Calculated properties

According to PBEsol, with HSE06's band energies, Mg2Si [Fm-3m] has a valley factor of the electrons of 3.1.